{"compound": "Ba3Ca2Mg2Au4", "space_group": "P-3m1", "method": "r²SCAN", "T_vis of a 10 nm film [%]": 44, "spectral extent of optical hyperbolicity [eV]": 0.00, "⟨ε2^inter⟩ (800–2500 nm)": 36}
{"compound": "Sr3Ge2N2", "space_group": "P21/m", "method": "r²SCAN", "T_vis of a 10 nm film [%]": 51, "spectral extent of optical hyperbolicity [eV]": 0.80, "⟨ε2^inter⟩ (800–2500 nm)": 1.0}
{"compound": "BaSr2CaCu", "space_group": "P4/mmm", "method": "r²SCAN", "T_vis of a 10 nm film [%]": 52, "spectral extent of optical hyperbolicity [eV]": 0.00, "⟨ε2^inter⟩ (800–2500 nm)": 28}
{"compound": "Sr2Ir2GaSi", "space_group": "P4mm", "method": "r²SCAN", "T_vis of a 10 nm film [%]": 37, "spectral extent of optical hyperbolicity [eV]": 0.00, "⟨ε2^inter⟩ (800–2500 nm)": 15}
{"compound": "K4P3", "space_group": "Cmcm", "method": "r²SCAN+rVV10", "T_vis of a 10 nm film [%]": 84, "spectral extent of optical hyperbolicity [eV]": 0.72, "⟨ε2^inter⟩ (800–2500 nm)": 0.42}
{"compound": "Y6P2SeS3", "space_group": "C2/m", "method": "r²SCAN", "T_vis of a 10 nm film [%]": 87, "spectral extent of optical hyperbolicity [eV]": 0.00, "⟨ε2^inter⟩ (800–2500 nm)": 15}
{"compound": "BaAgSn", "space_group": "P63/mmc", "method": "r²SCAN", "T_vis of a 10 nm film [%]": 56, "spectral extent of optical hyperbolicity [eV]": 0.00, "⟨ε2^inter⟩ (800–2500 nm)": 17}
{"compound": "Y6AsS5", "space_group": "C2/m", "method": "r²SCAN", "T_vis of a 10 nm film [%]": 85, "spectral extent of optical hyperbolicity [eV]": 0.00, "⟨ε2^inter⟩ (800–2500 nm)": 3.3}
{"compound": "RbNa2Te2", "space_group": "P21/m", "method": "r²SCAN+rVV10", "T_vis of a 10 nm film [%]": 91, "spectral extent of optical hyperbolicity [eV]": 1.15, "⟨ε2^inter⟩ (800–2500 nm)": 0.08}
{"compound": "Hg2NbF6", "space_group": "P-31m", "method": "r²SCAN+rVV10", "T_vis of a 10 nm film [%]": 95, "spectral extent of optical hyperbolicity [eV]": 1.38, "⟨ε2^inter⟩ (800–2500 nm)": 0.00}
{"compound": "NaZrS2", "space_group": "R-3m", "method": "r²SCAN", "T_vis of a 10 nm film [%]": 91, "spectral extent of optical hyperbolicity [eV]": 1.19, "⟨ε2^inter⟩ (800–2500 nm)": 0.22}